Simulation summary

formula, space group, theory, direct absorption edge (α = 1 μm⁻¹) [eV], calculated absorption onset energy minus bandgap [eV], direct absorption edge (α = 10 μm⁻¹) [eV], absorption coefficient at 589 nm from direct transitions [per μm], ideal solar cell efficiency for a 0.5 μm thick absorber with direct absorption only [%]
C13H12O6, "P21, #4", r2SCAN+rVV10 shifted to the HSE06 gap, 5.47, 0.43, 5.53, 0.00, 0.0
Na3ZnH5, I4/mcm, r2SCAN shifted to the HSE06 gap, 5.08, 0.63, 5.23, 0.00, 0.0
barium aluminum pentafluoride (BaAlF5), "C2/c, #15", r2SCAN shifted to the HSE06 gap, 9.54, 0.42, 10.50, 0.00, 0.0
C17H14N4S, P21, r2SCAN+rVV10 shifted to the HSE06 gap, 3.00, 0.19, 3.08, 0.00, 4.9
C13H11N, "P21, #4", r2SCAN+rVV10 shifted to the HSE06 gap, 3.96, 0.08, 4.01, 0.00, 0.0
Li2CaThCl8, "P-1, #2", r2SCAN+rVV10 shifted to the HSE06 gap, 5.90, 0.23, 6.29, 0.00, 0.0
RbTl2YCl6, "R3, #146", r2SCAN+rVV10 shifted to the HSE06 gap, 5.43, 0.15, 5.47, 0.00, 0.0
NaScIn2F6, R3m, r2SCAN shifted to the HSE06 gap, 4.36, 0.25, 4.45, 0.00, 0.0
Cu2C5NH4SCl, "Pc, #7", r2SCAN shifted to the HSE06 gap, 3.02, 0.43, 3.10, 0.00, 3.6
H2SeO3, "P212121, #19", r2SCAN+rVV10 shifted to the HSE06 gap, 6.21, 0.19, 6.66, 0.00, 0.0
KCoRhF6, "P312, #149", r2SCAN+U shifted to the HSE06 gap, 4.35, 0.09, 5.88, 0.00, 0.0
Bi3TaO7, "C2221, #20", r2SCAN shifted to the HSE06 gap, 3.71, 0.31, 3.95, 0.00, 0.6
ZnC2O4·2H2O, C2/c, r2SCAN+rVV10 shifted to the HSE06 gap, 5.53, 0.47, 6.51, 0.00, 0.0
C16H12Br2F2S2, "P-1, #2", r2SCAN+rVV10 shifted to the HSE06 gap, 4.10, 0.13, 4.63, 0.00, 0.0
ordered CsRb0.5K0.5TeO3, "P-3m1, #164", r2SCAN shifted to the HSE06 gap, 4.81, 0.14, 4.87, 0.00, 0.0
PuTaO4, "P2/c, #13", r2SCAN shifted to the HSE06 gap, 3.16, 0.06, 3.96, 0.00, 2.8
Li4NiPdO6, "C2, #5", r2SCAN+U shifted to the HSE06 gap, 3.00, 0.29, 3.10, 0.00, 4.0
C14H12F2N2O3, "P-1, #2", r2SCAN+rVV10 shifted to the HSE06 gap, 4.16, 0.02, 4.16, 0.00, 0.0
KNiScCl6, "P312, #149", r2SCAN+U+rVV10 shifted to the HSE06 gap, 4.91, 0.33, 5.02, 0.00, 0.0
BaAuO2, "C2/m, #12", r2SCAN shifted to the HSE06 gap, 3.31, 0.56, 3.81, 0.00, 2.3
Cs2Pa(BO3)2, "R-3m, #166", r2SCAN shifted to the HSE06 gap, 3.70, 0.80, 7.01, 0.00, 1.6
Na3PaO4, "Fmmm, #69", r2SCAN shifted to the HSE06 gap, 5.47, 0.44, 6.23, 0.00, 0.0
CuSbO3F, "P-1, #2", r2SCAN shifted to the HSE06 gap, 3.11, 0.37, 3.30, 0.00, 3.3
V4O7F5, P1, r2SCAN+U shifted to the HSE06 gap, 3.00, 0.18, 3.12, 0.00, 4.6
SnClF3, R-3, r2SCAN+rVV10 shifted to the HSE06 gap, 3.97, 0.18, 5.71, 0.00, 0.0
Cs2HgCl4, Pnma, r2SCAN+rVV10 shifted to the HSE06 gap, 4.27, 0.03, 4.67, 0.00, 0.0
MnAu2(CN)8·8H2O, "P-1, #2", r2SCAN+rVV10 shifted to the HSE06 gap, 3.70, 0.12, 3.95, 0.00, 0.7
C22H14N8O14, P-1, r2SCAN+rVV10 shifted to the HSE06 gap, 2.89, 0.07, 2.93, 0.00, 5.8
C10H12N8S2Zn, C2/c, r2SCAN+rVV10 shifted to the HSE06 gap, 5.18, 0.03, 5.98, 0.00, 0.0
RbLiGeBr4, P21/m, r2SCAN+rVV10 shifted to the HSE06 gap, 3.52, 0.00, 3.98, 0.00, 1.2
PbS2O3, Pbca, r2SCAN shifted to the HSE06 gap+SOC, 4.13, 0.01, 4.32, 0.00, 0.0
Fr2PaOCl5, "I4mm, #107", r2SCAN+rVV10 shifted to the HSE06 gap, 5.46, 0.21, 5.71, 0.00, 0.0